At the r²SCAN with HSE06 band edges level, a thulium dopant on a calcium site in Ca2ZnN2 in I4/mmm (remark: further charges may be stable; 4f levels left out) shows an ε(+/0) − E_v of 1.47 eV and an E_c − ε(+/0) of 0.18 eV.
According to HSE, pyrochlore Y2Ti2O7 has a theoretical band gap E_g of 4.55 eV.
At the HSE level, YRu2GeSi in I4mm (+2% biaxial strain in the (001) plane) (remark: without LO-TO splitting) shows a highest Γ-point phonon frequency of 381 1/cm.
According to r²SCAN+rVV10, RbHoS2 in R-3m (remark: 4f levels left out) has a hull distance of 0.0 meV per atom and a volumetric mass density of 4.92 g/cm^3.
According to HSE, SrPdPtSn in R3m has a theoretical band gap E_g of 0.00 eV.
According to r²SCAN, Hf3Mn2Fe7 in R-3m has an absolute local spin moment on Mn including SOC of 3.08 μ_B and an absolute local spin moment on Fe including SOC of 2.39 μ_B.
At the r²SCAN level, KTeOF3 in P42/n shows a mean K Bader volume of 19.8 Å3, a mean Te Bader volume of 16.8 Å3, a mean O Bader volume of 15.4 Å3 and a mean F Bader volume of 16.1 Å3.
At the r²SCAN level, Ce3CdAlS7 in P63 (at 300 K) shows a cutoff frequency for 50% of the phonon heat transport of 33 1/cm and a cutoff frequency for 90% of the phonon heat transport of 81 1/cm.
At the r²SCAN level, Mn3Fe9C4 in P1 shows a Mn 3d projected DOS at the Fermi level (states/eV per Mn atom) of 0.45, a Fe 3d projected DOS at the Fermi level (states/eV per Fe atom) of 0.40 and a C 2p projected DOS at the Fermi level (states/eV per C atom) of 0.15.
According to r²SCAN, Na3Ca3InP4 in P63mc (remark: signs depend on the cell's orientation) has a SHG coefficient d31 of -15.9 pm/V and a SHG coefficient d33 of 8.03 pm/V.
At the r²SCAN level, Li2Hg2IrO6 in C2/m shows a mean Li Bader volume of 2.9 Å3, a mean Hg Bader volume of 21.4 Å3, a mean Ir Bader volume of 10.9 Å3 and a mean O Bader volume of 13.3 Å3.
According to r²SCAN + spin-orbit coupling, Co4PtGa5 in P4/mmm has an orbital moment μ_L of Pt for spins parallel to the a axis of 0.013 μ_B.
According to r²SCAN, ScNiRhGe3 in I4/mmm has an unscreened Drude plasma energy of 3.70 eV, a lowest of the three principal unscreened plasma energies of 3.25 eV, a first (lowest) plasmon energy of 17.54 eV, a solar absorptance at zero transmittance of 43 %, a visible transmittance T_vis at a film thickness of 10 nm of 22 % and a width of the hyperbolic region of 0.00 eV.
According to r²SCAN with HSE06 band edges, a carbon dopant on an oxygen site in Y2Mo4O15 in P21/c (4e site (0.26, 0.64, 0.38)) (remark: further charges may be stable) has an ε(0/−) − E_v of 3.92 eV, an E_c − ε(0/−) of 0.88 eV, an ε(−/2−) − E_v of 4.02 eV and an E_c − ε(−/2−) of 0.78 eV.
At the MACE-MPA-0 (machine-learned potential) level, Ag5Zn in Pmmm shows a min. optical phonon freq. at Γ (imag. as negative) of 37.96 1/cm.
According to r²SCAN, Rb2Sr3I8 in R-3m has a rigidity modulus of 4 GPa and an elastic modulus of 10 GPa.
In experiments on ZrTiO4 (orthorhombic, Pbcn), the density is 5.15 g/cm³ (theoretical density from unit cell). At the r²SCAN+U level, ZrTiO4 in P2/c shows a volumetric mass density of 5.28 g/cm^3.
At the r²SCAN+rVV10 level, Cmcm Nb2B3(010) on P-1 HfZrO4(001) [baddeleyite (001)] shows a shortest interatomic distance across the interface of 1.98 Å and a dipole potential step across the interface of -0.42 eV.
According to r²SCAN, SrSb2 in C2/m has a rigidity modulus of 12 GPa and an elastic modulus of 33 GPa.
At the r²SCAN+rVV10 level, non-crystalline Ge35Sb35Se30 (at.%) (remark: a learned potential made the glass) shows a c_v (harmonic, 500 K) of 0.268 J/g·K and a c_v (harmonic, 600 K) of 0.269 J/g·K.
At the r²SCAN + spin-orbit coupling level, Sr2CoPdN in P4/mmm shows an orbital magnetic moment of cobalt with spins along c of 0.029 μ_B and a m_orb(Co) for M ∥ b of 0.064 μ_B.
According to r²SCAN+rVV10, CsCeSeF2 in Cmcm has an atomic volume of 26.3 Å3/atom.
According to r²SCAN, MnNiAs in P-62m has a mean on-site force constant Φ_ii of Mn of 84 N/m, a mean on-site force constant Φ_ii of Ni of 102 N/m and a mean on-site force constant Φ_ii of As of 167 N/m.
According to r²SCAN, LaGa4Al2 in Immm has an ε_1 at 633 nm of 0.70 and an imaginary part of the dielectric constant at a wavelength of 633 nm of 35.
According to HSE, La4Y4Bi3Sb in I4mm has an average DOS within approximately ±0.4 eV of the Fermi level of 0.660 states/eV per atom and an energy relative to the composition-weighted average of LaYBi and LaYSb in their P4/nmm forms of 1.168 meV per atom.
According to WC, Ta6NiPt in Pm-3 has an average DOS within approximately ±0.2 eV of the Fermi level of 1.024 states/eV per atom.
According to r²SCAN+rVV10, Cu2AuAsTe4(211) surface in I-42m has a surface energy γ of 0.41 J/m2.
At the r²SCAN + spin-orbit coupling level, conduction-band electrons in Rb2NaHoF6 in I4/m shows an absolute Seebeck coefficient S(T = 300 K) at doping level N = 1e+18 cm⁻³ of -406 uV/K, an absolute Seebeck coefficient S(T = 300 K) at doping level N = 1e+19 cm⁻³ of -215 uV/K and an absolute Seebeck coefficient S(T = 300 K) at doping level N = 1e+20 cm⁻³ of -69 uV/K.
According to r²SCAN, antimony replacing germanium at the interface between NiGe(212) and Ge(001) (1.55 × 10¹⁴ atoms per square centimeter) (remark: the contact is strongly strained; an idealized interface; this method failed its lab check) has a relative energy (Ge site in bulk-like NiGe vs. main interface site) of 0.58 eV.
According to r²SCAN+rVV10, YScSe3 in C2 has an atomic volume of 25.9 Å3/atom.
At the r²SCAN with HSE06 band edges level, a native nitrogen interstitial in rock-salt ScN shows a N_unpaired (q = +1) of 0.00, a N_unpaired (q = 0) of 1 and a N_unpaired (q = -1) of 0.00.
According to r²SCAN with HSE06 band edges, an aluminum antisite on the nitrogen site in ScAl7N8 in Cm (4b (0.03 0.26 0.18), allowed μ_i giving the lowest defect E_form) (remark: further charges may be stable) has a defect formation energy at the valence band maximum (q = -2) of 17.74 eV.